DFT results

With r2SCAN, we obtain for tetragonal Al₂BeS₄ (#121) a mean atoms-in-molecules (AIM) basin volume for Be of 2.0 Å^3, a mean atoms-in-molecules (AIM) basin volume for Al of 5.2 Å^3 and a mean atoms-in-molecules (AIM) basin volume for S of 30.5 Å^3.
With r2SCAN, we obtain for rhombohedral Rb₂SrC₂O₆ (#166) an E_above_hull of 5 meV per atom, an atomisation energy per atom of 5.38 eV per atom and a density of 3.61 g/cm^3.
With r²SCAN+rVV10, we obtain for Sr5SnS6 (C2/m) a calculated Eg^dir (with SOC) of 2.56 eV.
Calculations on amorphous Ge33Se59Te8 with r²SCAN+rVV10 (remark: a learned potential made the glass; this method failed its lab check; its conductivities tend to be low) yield a thermal conductivity (Allen-Feldman, 600 K) of 0.148 W m⁻¹ K⁻¹.
Calculations on tetragonal Rh₅Mg₄Y (#123) with r2SCAN yield a mean net atomic charge of Y from Bader analysis of 1.53 e, a mean net atomic charge of Mg from Bader analysis of 1.58 e and a mean net atomic charge of Rh from Bader analysis of -1.57 e.
With r²SCAN+U, we obtain for monoclinic CoNaCs₂O₄ (#11) a magnitude of the Co quadrupole coupling constant of 25.3 MHz and a highest NQR transition frequency for Co of 5.34 MHz.
With HSE06, we obtain for tetragonal Ga₄NSbPAs (#82) an electron band mass of 0.08 m₀.
With r2SCAN, we obtain for a strontium dopant on a hafnium site (SrHf) in ordered Hf₀.₅Zr₀.₅O₂ (#7) (atomically ordered alloy) (remark: the host may rearrange around Sr_Hf(+1)) an ε(0/+) − Ev of 0.04 eV.
With r²SCAN's bands fitted to HSE06's (with spin-orbit coupling), we obtain for orthorhombic BiLaSe₃ (#63) a HSE06+SOC band gap of the bands used of 0.45 eV.
Calculations on orthorhombic GaZn₂Hf₂ (#65) with optB88-vdW yield a N(E) within ~0.2 eV of EF of 0.455 states/eV per atom.
With PBEsol+DMFT, we obtain for FeZn2 (Pnma) a largest persistent d-electron local moment in the paramagnet of 1.582 Bohr magnetons, a maximum instantaneous local moment of a d shell of 2.139 Bohr magnetons and a ratio of the quasiparticle effective mass to the band mass of 4.309.
Calculations on monoclinic N₂H₇VO₅P (#4) with r²SCAN+U+rVV10 yield a K0 of 47 GPa.
With PBEsol, we obtain for Hg6SeTe5 (P-4m2) a lowest Γ-point phonon frequency excluding acoustic modes (imaginary reported as negative) of 17.02 cm-1, an orientation-averaged phonon thermal conductivity at 300 K of 0.990 W m⁻¹ K⁻¹, a lattice contribution to the thermal conductivity normal to the c axis at 300 K of 1.026 W m⁻¹ K⁻¹ and a κl,avg (300 K, no isotope scattering) of 0.992 W m⁻¹ K⁻¹.
With r²SCAN+U shifted to the HSE06 gap, we obtain for monoclinic SnMnLaBaO₆ (#8) a refractive index in the long-wavelength limit of 2.14, an electronic dielectric constant of 4.59, a refractive index n (λ = 589 nm) of 2.26, a long-wavelength birefringence of 0.108, a birefringence value (Δn) at λ = 589 nm of 0.117 and a direct-transition absorption onset at α = 1 × 10⁴ cm⁻¹ of 2.69 eV.
Calculations on trigonal ZnIr₃Sc₂ (#164) with PET-OMat-S (machine-learned potential) yield a mean atomic volume of 15.9 Å3/atom.
With r²SCAN+U, we obtain for monoclinic TaCrMg₂O₆ (#11) a magnitude of ms(Cr) with SOC of 2.44 Bohr magnetons.